Calculated properties

Calculations on Sc2Cr4Zn3C3 (space group C2/c) with DFT (r2SCAN) yield a g(E_F) of 0.36 per eV per atom.

Calculations on trigonal Sr3P6O6N8 (space group P-3, #147) with DFT (r2SCAN) yield a V_zz at the P nucleus of 4.48 ×10²¹ V/m², a (V_xx − V_yy)/V_zz at the P site of 0.17, a V_zz at the O nucleus of 8.22 ×10²¹ V/m², a (V_xx − V_yy)/V_zz at the O site of 0.12, a modulus of the oxygen nuclear quadrupole coupling e²Qq/h of 5.09 MHz and a highest-frequency O NQR line of 1.52 MHz.

With r2SCAN+rVV10, we obtain for tetragonal K2CaMgSb2 (space group P-4m2, #115) (at a temperature of 600 K) a percentage ratio of third-order to harmonic forces under classical thermal sampling of 28, a percentage contribution of four-phonon processes to the scattering of heat-carrying phonons of 17 and a percentage of κ_lat carried by phonon coherences of 10.

With r2SCAN+rVV10 with HSE06 band edges, we obtain for a vacancy on the Nb sublattice (V_Nb) in orthorhombic Ag3NbSe2S2 (space group Cmm2, #35) a zero-phonon line (ZPL) for electron capture at q = 0 of 1.30 eV, a relaxation energy E_rel (electron capture, initial charge 0) of 0.07 eV, a PL peak position for radiative electron capture by the 0 charge state of 1.23 eV and an emission FWHM at 300 K for electron capture in charge state 0 of 0.14 eV.

With AMSET without the carriers' screening of phonons (r2SCAN's bands fitted to HSE06's, with spin-orbit coupling), we obtain for tetragonal Ba3Hf2O7 (space group I4/mmm, #139) a ratio of POP to total scattering rate for electrons in the pristine crystal at T = 900 K of 99 %, a best-to-worst-axis S²σ ratio at 900 K from AMSET, at the electron concentration that maximizes the best-axis S²σ of 5.8, a peak n-type thermoelectric power factor S²σ at 900 K along the most favorable axis, from AMSET of 8.7 μW/(cm K²), an n-type electrical conductivity from AMSET at a carrier density of 10¹⁹ cm⁻³ and T = 900 K of 4 S/cm and an electron mobility at n = 10¹⁹ cm⁻³ and 900 K (AMSET) of 3 cm²/Vs.

Calculations on trigonal Sc3PtZn2 (space group P-3m1, #164) with DFT (r2SCAN) yield a DOS at E_F with SOC of 0.65 per eV per atom and a cohesive energy with SOC of 4.09 eV per atom.

Calculations on Ba3Tl4Sb4 (space group Immm) with r2SCAN+rVV10 yield a minimum thallium–antimony bond distance d_min of 3.02 angstrom and a minimum barium–antimony bond distance d_min of 3.60 angstrom.

With r2SCAN+rVV10, we obtain for monoclinic Ba2ZnPN (space group P21/m, #11) a percent expansion of the a axis for 1% volume expansion of 0.37, an axial strain ε_b (%) at a volume strain of 1% of 0.26 and a percent expansion of the c axis for 1% volume expansion of 0.42.

Calculations on a-Al0.73Ba0.2Hf0.07O1.44 with DFT (r2SCAN) (remark: a learned potential made the glass) yield a static dielectric constant of 9.986.

Calculations on amorphous silicon oxynitride (N/(N+O) = 0.85) with r2SCAN+rVV10 (remark: a learned potential made the glass) yield a harmonic c_V at 100 K of 0.160 J g⁻¹ K⁻¹, a harmonic c_V at 150 K of 0.310 J g⁻¹ K⁻¹, a harmonic c_V at 200 K of 0.452 J g⁻¹ K⁻¹, a harmonic c_V at 250 K of 0.578 J g⁻¹ K⁻¹, a harmonic c_V at 300 K of 0.686 J g⁻¹ K⁻¹ and a harmonic c_V at 400 K of 0.848 J g⁻¹ K⁻¹.

With hybrid DFT (HSE06), we obtain for BaAl2O4 (space group P63) a calculated direct gap E_g^dir of 5.77 eV.

With r2SCAN+rVV10, we obtain for Pb(111) on CaO(001) (rock salt structure) an interface distance d_int of 3.05 angstrom.

Calculations on monoclinic Cd3Zn2Se4Te (space group Cm, #8) (at 4 GPa) with PET-MAD-S 1.6 (machine-learned potential) yield a volume per atom of 26 Å³/atom.

Calculations on trigonal SrZnO2 (space group P3121, #152) with DFT (r2SCAN) yield an average on-site force constant of Sr of 117 N/m, an average on-site force constant of Zn of 196 N/m and an average on-site force constant of O of 155 N/m.

Calculations on a-Ca0.36Al0.33Si0.31O1.48 with r2SCAN+rVV10 (remark: a learned potential made the glass) yield a mass per unit volume of 2.82 g/cm3.

With DFT (LDA), we obtain for an ultrathin sheet of rhombohedral Bi3Se4 (space group R-3m, #166) (1-layer) (remark: doubtful) an E_vac − E_F of 4.7 eV.